DFT results

Task: estimate the r2SCAN+rVV10 with HSE06 band edges result for PdCoO$_{2}$ (0001)/GaSe (0001) [P6$_{3}$/mmc] (remark: this method failed a lab check: a barrier's change between two metals on one substrate).
Answer: E$_{c}$ − E$_{F}$ at the interface 0.80 eV and E$_{F}$ − E$_{v}$ at the interface 0.99 eV

Q: What does r2SCAN, for the best-conducting or the mean polarisation give for magnesium hafnium nitride (MgHf$_{2}$N$_{3}$) in P6$_{3}$/mmc (remark: above a zero of ε1 at 1.37 eV that is too damped to count)?
A: The first plasmon energy E$_{p}$ (best-conducting or mean polarisation) is 15.83 eV.

Q: What does r²SCAN give for the Sc-Rh-Cu-In compound Sc$_{4}$Rh$_{2}$CuIn in R$\bar{3}$m?
A: The ħω_p is 4.06 eV, the Fermi velocity v$_{F}$ (rms) is 4.50 ×10⁵ m/s, the ρ·λ is 14.2 ×10⁻¹⁶ Ω m², the lowest plasma frequency ω$_{p}$ is 4.00 eV, the ω$_{p}$,max is 4.19 eV and the ρλ product along the best axis is 13.7 ×10⁻¹⁶ Ω m².

Task: estimate the r²SCAN result for nickel gallium silicide (Ni$_{9}$GaSi$_{2}$) in P4/mmm.
Answer: 11 component of the elastic stiffness tensor in Voigt notation 336 GPa, 12 component of the elastic stiffness tensor in Voigt notation 172 GPa, 13 component of the elastic stiffness tensor in Voigt notation 172 GPa, 33 component of the elastic stiffness tensor in Voigt notation 336 GPa, 44 component of the elastic stiffness tensor in Voigt notation 138 GPa and 66 component of the elastic stiffness tensor in Voigt notation 139 GPa

Q: What does r2SCAN+rVV10 with HSE06 band edges give for a missing magnesium atom (VMg) in silver magnesium telluride (Ag$_{14}$Mg$_{2}$Te$_{9}$) in P$\bar{1}$ (in the growth regime where the defect forms most readily)?
A: The formation energy at the VBM for charge state 0 is 0.28 eV, the formation energy at the VBM for charge state -1 is 0.29 eV and the formation energy at the VBM for charge state -2 is 0.33 eV.

Task: estimate the r2SCAN+rVV10 result for Rb$_{2}$SnCl$_{4}$F$_{2}$ in C2/m.
Answer: calculated spin-orbit-corrected direct band-gap energy 3.93 eV

Q: What does r²SCAN give for the Sc-Au-In compound Sc$_{6}$Au$_{5}$In in Immm?
A: The ε$_{2}$ at 3 eV excluding the intraband (Drude) term is 9.2 and the ε$_{2}$ at 5 eV excluding the intraband (Drude) term is 8.4.

Q: What does vdW-DF3-opt1 give for Ta5Sn in Cmmm?
A: The calculated VBM–CBM gap is 0.0 eV.

Q: What does r²SCAN give for the V-Mo-Rh compound V$_{2}$MoRh in P4/mmm?
A: The V-site V$_{zz}$ is 1.57 ×10²¹ V/m², the EFG asymmetry parameter η at the V site is 0.64, the magnitude of C$_{Q}$(V) is 1.98 MHz, the frequency of the uppermost V NQR line is 0.406 MHz, the Mo-site V$_{zz}$ is -7.94 ×10²¹ V/m² and the EFG asymmetry parameter η at the Mo site is 0.00.

Q: What does r²SCAN give for BaAgB$_{9}$O$_{15}$ in R3c?
A: The oxygen 2p occupation number per atom is 4.9 and the band center ε_2p − E$_{VBM}$ of occupied O states is -3.83 eV.

Task: estimate the r2SCAN+rVV10 shifted to the HSE06 gap result for rubidium tantalum chloride (Rb$_{2}$TaCl$_{6}$) in I4/mmm.
Answer: refractive index n (λ → ∞) 1.82, high-frequency relative permittivity 3.32, 589 nm refractive index 1.85, long-wavelength birefringence 0.028, refractive-index anisotropy at 589 nm 0.015 and energy at which direct absorption first reaches 1 per micrometre 1.62 eV

Q: What does HSE06 + spin-orbit coupling give for positive charge carriers (holes) in Cd$_{2}$Ge$_{2}$AsP$_{3}$ in C2?
A: The Seebeck coefficient at 600 K and a carrier concentration of 1e+18 cm⁻³ is 535 μV/K, the Seebeck coefficient at 600 K and a carrier concentration of 1e+19 cm⁻³ is 345 μV/K, the Seebeck coefficient at 600 K and a carrier concentration of 1e+20 cm⁻³ is 191 μV/K and the Seebeck coefficient at 600 K and a carrier concentration of 1e+21 cm⁻³ is 87 μV/K.

Task: estimate the HSE06 result for magnesium zinc telluride (MgZnTe$_{2}$) in P$\bar{4}$m2 (+1.2% [001] uniaxial strain).
Answer: calculated VBM–CBM gap 2.5 eV

Task: estimate the r²SCAN result for the K-Au-Sn compound KAu$_{4}$Sn$_{2}$ in I$\bar{4}$c2.
Answer: ħω_p (intraband, unscreened) 4.67 eV, lowest unscreened intraband plasma energy over electric-field directions 4.18 eV, energy of the lowest plasmon mode 9.97 eV, −Re(ε)/Im(ε) at a wavelength of 633 nm 0.16, total solar absorptance of an opaque surface 42 % and visible light transmission (VLT) through a 10 nm film 28 %

Task: estimate the r2SCAN+rVV10 result for amorphous indium gallium oxide (In$_{0.64}$Ga$_{0.36}$O$_{1.5}$) (remark: a learned potential made the glass).
Answer: constant-volume specific heat (harmonic approximation, 100 K) 0.175 J g⁻¹ K⁻¹, constant-volume specific heat (harmonic approximation, 150 K) 0.255 J g⁻¹ K⁻¹, constant-volume specific heat (harmonic approximation, 200 K) 0.317 J g⁻¹ K⁻¹, constant-volume specific heat (harmonic approximation, 250 K) 0.362 J g⁻¹ K⁻¹, constant-volume specific heat (harmonic approximation, 300 K) 0.395 J g⁻¹ K⁻¹ and constant-volume specific heat (harmonic approximation, 400 K) 0.436 J g⁻¹ K⁻¹

Task: estimate the r²SCAN result for LaRhAg in Pmma.
Answer: cell volume per atom 24 Å^3/atom